Computed values

According to SevenNet-0 (machine-learned potential), Na₅Ge₂ (sodium germanide) [R-3m] has an energy of formation of -0.09 eV/atom.

According to r2SCAN+U, Pb₇Fe₇F₃₄ (lead iron fluoride) [P-1] has an energy of formation of -2.62 eV/atom.

According to HSE06, RbSnInCl₆ (rubidium tin indium chloride) [P312] has an energy of formation of -1.39 eV/atom.

At the SCAN level, As1 In1 N1 Sb1 [R3m] (remark: doubtful: it includes the strain energy of another functional's geometry) shows an energy of formation of 0.35 eV/atom.

According to r²SCAN, VCoIr₂ intermetallic [P4/mmm] has an energy of formation of -0.39 eV/atom.

According to r²SCAN, Cu1 Sb1 Te1 [Pbcn] has an energy of formation of -0.07 eV/atom.

At the r²SCAN level, Y₃Pd₃Ga₂ intermetallic [Cmcm] shows an energy of formation of -0.88 eV/atom.

At the r²SCAN level, CuAg3 [Pm-3m] shows an energy of formation of 0.09 eV/atom.

At the r²SCAN level, Fe₁₃Co₃ intermetallic [Amm2] shows an energy of formation of -0.09 eV/atom.

According to r²SCAN, Dy₂Rh₃Si₅ (dysprosium rhodium silicide) [Ibam] has an energy of formation of -1.03 eV/atom.

At the SevenNet-l3i5 (machine-learned potential) level, MnNi15 [Pm-3m] shows an energy of formation of 0.05 eV/atom.

According to r²SCAN, ordered Sr₀.₅Ca₀.₅Ni₂Si [P-6m2] has an energy of formation of -0.52 eV/atom.